Simulation summary

GaB5Sb3As3 in Cm / PBE / unit cell volume (Z = 2) 421.3 Å³
CsCuO in I4/mmm / PBEsol / unit cell volume (Z = 8) 568.0 Å³ / volume per atom 23.67 Å³
BaZn2AlSn in Fmm2 / GAM / unit cell volume 496.6 Å³ / number of formula units Z 4
trigermanium tetranitride in I-43d / PET-OMAD-S (machine-learned potential) / unit cell volume (28 atoms) 315.8 Å³
gadolinium sesquitelluride in Pnma / PBEsol / unit cell volume 593.0 Å³ / number of formula units Z 4
V₂Se₃ in R-3c / PBEsol / unit cell volume (hexagonal axes, Z = 6) 528.0 Å³
V₃BC in Cmcm / r2SCAN / unit cell volume 201.0 Å³ / number of atoms in the cell 20
YCd₂SbO₆ in R3 / r²SCAN+rVV10 / unit cell volume (hexagonal axes, Z = 3) 391.2 Å³
CaMgAsI in P3m1 / r²SCAN+rVV10 / unit cell volume (4 atoms) 117.9 Å³ / volume per atom 29.48 Å³
Pd2Ga in Pnma / LDA / unit cell volume (Z = 4) 166.9 Å³
Mo₂PtCo in Pmm2 / PET-OMat-S (machine-learned potential) / unit cell volume 56.97 Å³ / number of atoms in the cell 4 / volume per atom 14.24 Å³
Zn2SnSiO6 in R3 / PBEsol / unit cell volume (hexagonal axes) 294.9 Å³ / number of atoms in the cell 30 / volume per atom 9.831 Å³
cobalt monoaluminide in R-3m / LDA / unit cell volume (hexagonal axes) 69.07 Å³ / number of atoms in the cell 6
AlGa4NP4 in R3m / PET-OMAD-S (machine-learned potential) / unit cell volume (hexagonal axes) 541.7 Å³ / number of formula units Z 3
AgIn₂SbTe₂ in I-4m2 / r²SCANh / unit cell volume (12 atoms) 411.4 Å³
Sn₃C₂Ge in P3m1 / PET-OMAD-S (machine-learned potential) / unit cell volume 116.5 Å³ / number of formula units Z 1
MgCu₂SiS₄ in Pmn2₁ / SCAN+rVV10 / unit cell volume (Z = 2) 293.0 Å³ / volume per atom 18.31 Å³
SbGaAs₂ in P-4m2 / PET-MAD-S 1.6 (machine-learned potential) / unit cell volume (Z = 1) 111.9 Å³
Sb₂Te₅ in C2/m / SevenNet-l3i5+D3(BJ) (machine-learned potential) / unit cell volume 463.1 Å³ / number of atoms in the cell 14
WSSe in R3m / PBE+D3(BJ) / unit cell volume (hexagonal axes, Z = 3) 166.6 Å³
spinel tritin tetranitride in Fd-3m / PBEsol / unit cell volume 739.3 Å³ / number of formula units Z 8
K₂TeI₄Cl₂ in C2/m / r²SCAN+rVV10 / unit cell volume (Z = 2) 663.5 Å³ / volume per atom 36.86 Å³
BeZn₂SSe₂ in Imm2 / PBEsol / unit cell volume 233.4 Å³ / number of atoms in the cell 12
vacancy-ordered double perovskite rubidium hexabromopalladate(IV) in Fm-3m / vdW-DF / unit cell volume 1188 Å³ / number of atoms in the cell 36
NbCo₄Al₃ in I4/mmm / r2SCAN / unit cell volume 195.3 Å³ / number of atoms in the cell 16
LaSnN in P4/nmm / MS2 / unit cell volume (6 atoms) 148.4 Å³ / volume per atom 24.73 Å³
TlCoRhF₆ in P4₂nm / PBE+U / unit cell volume (Z = 2) 275.9 Å³
InGaAsSb in P4mm / HISS+SOC / unit cell volume 102.5 Å³ / number of formula units Z 1
SnTa2CGe2 in I-4m2 / RPBE / unit cell volume 272.7 Å³ / number of atoms in the cell 12
nickel sulphide in P4₂/mmc / PET-OMAD-S (machine-learned potential) / unit cell volume 60.45 Å³ / number of formula units Z 2
NbRh2Hg in I4/mmm / PBEsol / unit cell volume 125.0 Å³ / number of formula units Z 2
BaLaNi₂As₂ in P-3m1 / r2SCAN / unit cell volume (6 atoms) 133.4 Å³